Computed values

We ran vdW-DF-cx on orthorhombic Ag₄TiMg (space group Cmmm, No. 65) (-1.5% [100] uniaxial strain) and found that its calculated Eg is 0.00 eV.
When monoclinic Mn₃Na₃GeO₈ (space group C2/m, No. 12) is calculated with HSE06 hybrid DFT, the calculated Eg is 3.16 eV.
When the (0 1 0) facet of monoclinic MoHfTi₂C₄ (space group C2/m, No. 12) (d_slab = 7.7 Å) is calculated with HSE06 hybrid DFT, the calculated Eg is 0.00 eV.
When Ga2PoSe2 (space group I41md) is calculated with HSE06 hybrid DFT, the calculated Eg is 2.13 eV.
We ran HSE06 hybrid DFT on orthorhombic PtNiMo₂ (space group Pmm2, No. 25) (SL with (m, n) = (3, 3)) and found that its calculated Eg is 0.00 eV.
We ran OFR2 on Pt3Ge (space group I4/mcm) (at 9 GPa) and found that its calculated Eg is 0.00 eV.
We ran r2SCAN meta-GGA on orthorhombic scandium monosilicide (space group Cmcm, No. 63) and found that its calculated Eg is 0.00 eV.
We ran HSE06 hybrid DFT on monoclinic CuAg₂Na₂Cl₆ (space group C2/m, No. 12) and found that its calculated Eg is 1.70 eV.
When Ba2CuH6 (space group I4/mmm) is calculated with DFT-LDA, the calculated Eg is 0.00 eV.
When trigonal Ge₂Sn₄Se₅Te (space group P3m1, No. 156) is calculated with r2SCAN meta-GGA, the calculated Eg is 0.39 eV.
We ran HSE06 hybrid DFT on tetragonal ordered PdSe₀.₅S₀.₅ (space group P4̄m2, No. 115) and found that its calculated Eg is 0.49 eV.
We ran r2SCAN meta-GGA on MgPd9Sn2 (space group P4/mmm) and found that its calculated Eg is 0.00 eV.
When orthorhombic Au₂KCs₃O (space group Immm, No. 71) is calculated with HSE06 hybrid DFT, the calculated Eg is 1.25 eV.
We ran HISS+SOC on monoclinic NaHClBr (space group Cm, No. 8) ((100) in-plane biaxial strain of +0.75%) and found that its calculated Eg is 6.20 eV.
When tetragonal SnGa₂MgAs₄ (space group I4̄2m, No. 121) is calculated with r²SCAN0, the calculated Eg is 1.92 eV.
When hexagonal InAgZr (space group P6̄m2, No. 187) is calculated with HSE06 hybrid DFT, the calculated Eg is 0.00 eV.